[r2SCAN+rVV10] trigonal Sn₂Sc₂Te₅ (P3̄m1, #164): average volume per atom = 31.1 Å^3/atom
[PBEsol] GaAl2PAs2 (P3m1), Si substituting for P (next to 1 Al and 3 Ga), 1 in 8: theoretical max. energy gap near EF = 1.075 eV, theoretical gap between the highest occupied and lowest unoccupied levels = 0.000 eV
[DD-RSH-CAM] Ge2ON2 (Cmc21), N vacancy (remark: further charges may be stable): transition level (3+/1+) above Ev = 1.41 eV, transition level (3+/1+) below Ec = 4.30 eV, donor level (1+/0) above Ev = 3.78 eV, donor level (1+/0) below Ec = 1.94 eV, acceptor level (0/1-) above Ev = 3.81 eV, acceptor level (0/1-) below Ec = 1.91 eV
[r2SCAN+rVV10] Ba3LaY2Te6 (C2/m): La-site Vzz = 1.07 ×10²¹ V/m², EFG asymmetry parameter η at the La site = 0.48, magnitude of the La quadrupole coupling constant = 5.33 MHz, highest NQR transition frequency for La = 1.11 MHz, Y-site Vzz = 0.20 ×10²¹ V/m², EFG asymmetry parameter η at the Y site = 0.21
[r2SCAN+D4] hexagonal Ca₃BSbO₃ (P6₃/mmc, #194): me* = 0.71 m_0
[r2SCAN] orthorhombic NdPtGa (Pnma, #62): Bader partial charge averaged over Nd sites = 1.56 e, Bader partial charge averaged over Pt sites = -1.64 e, Bader partial charge averaged over Ga sites = 0.09 e
[r2SCAN+U] CoF3 (P4/mbm): energy above the convex hull = 18 meV per atom, density = 3.48 g/cm3 [observed: CoF3 (hexagonal, R-3c): density = 3.88 g/cm³]
[r2SCAN] orthorhombic BaNb₈O₁₄(110) surface (Pbam, #55), top layer Nb, then 2 O, from the bulk band edges: surface IP = 4.58 eV
[r2SCAN] monoclinic Zr₆Sb₂N (C2/m, #12): lightness in the CIE L*a*b* color space = 78, a* = 0.00, b* (CIELAB color) = 4, chroma C* = 4
[r2SCAN] hexagonal Y₃Pt₂CuAl₃ (P6̄2m, #189): average volume per atom = 19.4 Å^3/atom
[r2SCAN+rVV10] hexagonal Hf (0001) on an orthorhombic PdGe (111) substrate: work of separation W_sep = 3.73 J m⁻², shortest nearest-neighbor distance across the interface = 2.66 angstrom, Φ(film) − Φ(substrate) = -0.0592 eV
[r2SCAN+U] monoclinic manganese(II) metaphosphate (C2/c, #15), temp. 600 K: ω at 50% κph accumulation (100 nm grains) = 165 cm-1, ω at 90% κph accumulation (100 nm grains) = 936 cm-1
[HSE06] monoclinic Na₅GeAs₃ (P2₁/c, #14): theoretical band-gap energy = 1.27 eV
[r2SCAN] cubic TiV₆Ge (Pm3̄, #200): incompressibility = 179 GPa
[r2SCAN] monoclinic Sr₂CaPuO₆ (P2₁/c, #14): me* = 18.00 m_0
[PBEsol+SOC] rhombohedral KGdTe₂ (R3̄m, #166): largest local spin magnetic moment μ_spin = 6.723 Bohr magnetons, maximum magnitude of the site-projected orbital moment = 0.078 Bohr magnetons
[r2SCAN] Cu3Se2F2 (P21/c): NN Cu–F separation = 1.94 angstrom, NN Cu–Se separation = 2.35 angstrom
[HSE06] hexagonal Zn₂Mo₃O₈(112̄0) surface (P6₃mc, #186), top layer O, then half a plane of O and Mo, from the bulk band edges: CBM depth below vacuum = 3.37 eV [observed: Zn2Mo3O8 (P63mc): surface electron affinity = 4.4 eV (polycrystalline film, from UPS valence band edge and optical gap)]
[r2SCAN] hexagonal CaPd₃Au₂ (P6/mmm, #191) (remark: metallic, and in good metals electrons carry most of the heat): K/μ = 2.62, P-wave velocity VP = 4.07 km/s, transverse elastic wave velocity vt = 2.05 km/s, average sound velocity = 2.30 km/s, Debye temp. = 257 K, lower limit of lattice thermal conductivity = 0.64 W m⁻¹ K⁻¹
[r2SCAN] Cr2CAs (P63/mmc): R at λ = 450 nm = 45 %, R at λ = 550 nm = 52 %, R at λ = 633 nm = 57 %, R at λ = 650 nm = 57 %
[PBE0] tetragonal ScAgCu₂F₈ (I4̄, #82), +2.4% biaxial strain parallel to (001): largest local spin magnetic moment μ_spin = 0.848 Bohr magnetons
[LDA] trigonal NiAuPb₂ (P3̄m1, #164), -3.6% biaxial strain parallel to (101̄0) (remark: doubtful): energy relative to the unstrained structure = 23.61 meV per atom
[r2SCAN shifted to the HSE06 gap] monoclinic Li₃GaRh₂O₆ (C2/m, #12): refractive index along c* at a wavelength of 589 nm = 2.09, refractive index along the a axis at 589 nm = 2.31, RI at 589 nm (along b) = 2.32
[r2SCAN+rVV10] tetragonal BaAl₂Se₄ (I4/m, #87): electron DOS mass mde = 0.77 m_0, effective density of states for electrons at T = 300 K = 1.7e+19 per cm³, splitting between the lowest and second-lowest conduction bands = 0.75 eV, hole effective mass = 1.3 m_0, hole DOS effective mass = 4.4 m_0, NV (300 K) = 2.3e+20 per cm³
[vdW-DF-C09] orthorhombic RuCo₂NiRh₂Al₆ (Pmm2, #25): electronic density of states near the Fermi level (within about 0.4 eV) = 0.358 states/eV per atom
[r2SCAN+DMFT at 600 K with a fixed double counting, paramagnetic] rhombohedral Zr₂Mo₂C₃ (R3̄m, #166), double counting: fixed, bands: r2scan, kelvin: 600: gap in the paramagnetic DMFT spectral function = 0.0 eV, DMFT mass enhancement = 1.09, DMFT electronic specific heat coefficient per formula unit = 8.4 mJ/(mol K²), largest long-lived local moment along one axis in paramagnetic DMFT = 0.09 Bohr magnetons, largest single-axis instantaneous local moment from dynamical mean-field theory = 1.75 Bohr magnetons
[PET-OMat-S (machine-learned potential)] tetragonal Ba₂La₂InGa₃Al₄ (I4mm, #107), in the Ba₂Sr₂InGa₃Al₄ lattice: lowest optical-branch frequency at the BZ center (negative for an imaginary mode) = 48.56 cm-1
[r2SCAN+U] monoclinic CaFeO₂Cl (C2/m, #12): K/μ = 2.50, P-wave velocity VP = 5.79 km/s, transverse elastic wave velocity vt = 2.96 km/s, average sound velocity = 3.31 km/s, Debye temp. = 389 K, lower limit of lattice thermal conductivity = 1.0 W m⁻¹ K⁻¹
[r2SCAN] hexagonal Hf₅Ge₃ (P6₃/mcm, #193), temp. 600 K (remark: metallic, and in good metals electrons carry most of the heat; by r2SCAN, their part is 20 W/(m K) at 300 K; the lattice part leaves out scattering by electrons, so may be too high): intragrain lattice thermal conductivity along a for a grain size of 100 nm = 2.3 W m⁻¹ K⁻¹, intragrain lattice thermal conductivity along b for a grain size of 100 nm = 2.3 W m⁻¹ K⁻¹, single-grain lattice thermal conductivity κl (c axis, 100 nm grain) = 4.2 W m⁻¹ K⁻¹
[HSE06] wurtzite gallium nitride (P6₃mc, #186), O-on-N substitution paired with a Fe-on-Ga substitution: total magnetization for charge state q = +1 = 5 Bohr magnetons, total magnetization for charge state q = 0 = 4 Bohr magnetons
[r2SCAN] monoclinic Sr₂Ca₃Ge₄ (P2₁/c, #14): average volume per atom = 27.8 Å^3/atom
[GFN1-xTB (tight binding)] tetragonal BeCu₂Cl₄ (I4̄2m, #121) (remark: without LO-TO splitting): ω_max(Γ) = 550 cm-1